First-principles data

At the r2SCAN meta-GGA level, ScNi<sub>2</sub>Sb<sub>2</sub> in P4/nmm shows an energy above hull of 281 meV/atom, a cohesive energy of 4.10 eV/atom, a states at Fermi level of 0.48 per eV per atom, an unenhanced Sommerfeld coefficient of 5.65 mJ/(mol K²), a density of 7.20 g/cm³ and a formation energy with spin-orbit coupling of -0.409 eV/atom.
At the r2SCAN meta-GGA level, Zr<sub>2</sub>ZnGa<sub>9</sub> in P4/mmm shows an energy above hull of 114 meV/atom, a cohesive energy of 3.44 eV/atom, a states at Fermi level of 0.49 per eV per atom, an unenhanced Sommerfeld coefficient of 13.9 mJ/(mol K²) and a density of 7.09 g/cm³.
At the r2SCAN meta-GGA level, Zr<sub>5</sub>NbFe<sub>4</sub> in P4/mmm shows an energy above hull of 127 meV/atom, a cohesive energy of 5.35 eV/atom, a states at Fermi level of 0.64 per eV per atom, an unenhanced Sommerfeld coefficient of 15.2 mJ/(mol K²) and a density of 7.50 g/cm³.
According to r2SCAN meta-GGA, Li<sub>4</sub>Pt<sub>2</sub>PbGe in P-4m2 has an energy above hull of 5 meV/atom, a cohesive energy of 3.64 eV/atom, a states at Fermi level of 0.34 per eV per atom, an unenhanced Sommerfeld coefficient of 6.40 mJ/(mol K²), a density of 9.56 g/cm³ and a formation energy with spin-orbit coupling of -0.575 eV/atom.
At the r2SCAN meta-GGA level, BaCu<sub>2</sub>GaSe<sub>4</sub> in I-42m shows an energy above hull of 73 meV/atom, a cohesive energy of 3.72 eV/atom, a states at Fermi level of 0.49 per eV per atom, an unenhanced Sommerfeld coefficient of 9.28 mJ/(mol K²) and a density of 5.59 g/cm³.
According to r²SCAN+rVV10, La2Cr2Si2C in I4/mmm has an energy above hull of 71 meV/atom, a cohesive energy of 5.19 eV/atom, a states at Fermi level of 0.63 per eV per atom, an unenhanced Sommerfeld coefficient of 10.36 mJ/(mol K²) and a density of 5.77 g/cm³.
According to r2SCAN meta-GGA, EuNi5As3 in Cmcm has an energy above hull of 0.0 meV/atom, a cohesive energy of 4.36 eV/atom, a states at Fermi level of 0.56 per eV per atom, an unenhanced Sommerfeld coefficient of 11.79 mJ/(mol K²) and a density of 8.44 g/cm³.
According to r²SCAN+rVV10, C10H10AuN2O2S8 in P21/c has an energy above hull of 221 meV/atom, a cohesive energy of 4.46 eV/atom, a states at Fermi level of 0.13 per eV per atom, an unenhanced Sommerfeld coefficient of 9.9 mJ/(mol K²), a density of 2.58 g/cm³ and a formation energy with spin-orbit coupling of -0.090 eV/atom.